brannerite-type CdV2O6 (C2/m) / r2SCAN / volume of the unit cell (18 atoms): 214.6 Å³
monoclinic Sc2Te2Se (#9) / HSE06 / unit cell volume: 564.8 Å³ / number of atoms in the cell: 20 / volume per atom: 28.24 Å³
hexagonal PdAg (#187) / PBEsol / unit cell volume (Z = 1): 31.02 Å³
tetragonal Ti2ZnIn (#123) / r2SCAN / volume of the conventional unit cell: 69.44 Å³ / number of formula units Z: 1
rhombohedral SrCaAg4In2 (#166) / r2SCAN / cell volume (hexagonal axes): 579.4 Å³ / number of formula units Z: 3
monoclinic Sc4PTe4 (#12) / r2SCAN / unit-cell volume (Z = 2): 468.4 Å³
monoclinic FeCoNi10 (#12) / r2SCAN / cell volume (Z = 2): 255.4 Å³
tetragonal Ge2HfSnO6 (#123) / PBEsol / cell volume V: 131.2 Å³ / number of formula units Z: 1 / volume per atom: 13.12 Å³
CuHg2BSe4 (I-4) / r2SCAN / unit cell volume: 360.0 Å³ / number of atoms in the cell: 16
tetragonal yttria (Y2O3) (#132) / MACE-MPA-0 (machine-learned potential) / unit-cell volume: 164.3 Å³ / number of atoms in the cell: 10
hexagonal DyRh3B2 (#191) / r2SCAN / unit-cell volume: 78.12 Å³ / number of atoms in the cell: 6 / volume per atom: 13.02 Å³
orthorhombic CrThN2 (#59) / r2SCAN / conventional cell volume: 105.3 Å³ / number of atoms in the cell: 8
W2Se3Te (Cm) / rVV10 (remark: doubtful: it relaxed to a cell whose proportions differ from the given one's by over 8%) / unit cell volume: 273.3 Å³ / number of formula units Z: 2
tetragonal lanthanum aluminum germanide (LaAlGe) (#109) / PBE / cell volume: 284.0 Å³ / number of atoms in the cell: 12
Cd5ZnTe6 (C2/m) / PBE / unit-cell volume: 701.7 Å³ / number of formula units Z: 2
orthorhombic Ag2Al (#65) / PET-MAD-S 1.6 (machine-learned potential) / cell volume (Z = 4): 198.3 Å³ / volume per atom: 16.52 Å³
orthorhombic Sr4Ni2O7 (#64) / r²SCAN+U / cell volume (52 atoms): 716.6 Å³ / volume per atom: 13.78 Å³
triclinic C12H8Br2CuN4 (#2) / rVV10 / unit cell volume: 321.7 Å³ / number of atoms in the cell: 27
rhombohedral Mg2AuZn3 (#166) / PBEsol / unit cell volume (hexagonal axes): 294.5 Å³ / number of atoms in the cell: 18
orthorhombic Cs2PbSnIBr5 (#47) / SevenNet-l3i5 (machine-learned potential) / unit cell volume: 436.8 Å³ / number of formula units Z: 1
Ti3Mo (I4/mmm) / r2SCAN / volume of the unit cell (Z = 2): 131.6 Å³
orthorhombic Nb2TaMo3 (#35) / r2SCAN / unit cell volume (Z = 2): 200.8 Å³
RuTiAl (I4mm) / PBEsol (remark: doubtful: it relaxed to a cell whose proportions differ from the given one's by over 8%) / cell volume: 86.66 Å³ / number of formula units Z: 2 / volume per atom: 14.44 Å³
tetragonal CeFeGe3 (#107) / LDA / volume of the conventional unit cell: 172.7 Å³ / number of formula units Z: 2
CuAu-ordered AlGaN2 (P-4m2) / PBE / volume of the unit cell (4 atoms): 44.78 Å³
rhombohedral Pd4SeS7 (#146) / PBE / unit cell volume (hexagonal axes): 649.8 Å³ / number of formula units Z: 3
orthorhombic YNiGa2 (#63) / PBEsol / volume of the unit cell (Z = 4): 266.9 Å³ / volume per atom: 16.68 Å³
monoclinic ZrSiGe2O8 (#10) / PBE / unit cell volume (12 atoms): 122.3 Å³
orthorhombic LaY2Ni2 (#65) / r2SCAN / cell volume V (10 atoms): 235.6 Å³
rhombohedral NBBF (NaBe2(BO3)F2) (#155) / r2SCAN / cell volume (hexagonal axes, 27 atoms): 273.0 Å³
tetragonal IrPt4 (#87) / OFR2 / cell volume V: 149.1 Å³ / number of atoms in the cell: 10
cubic Ba3SnO5 (#215) / MACE-MPA-0 (machine-learned potential) / cell volume V: 192.2 Å³ / number of atoms in the cell: 9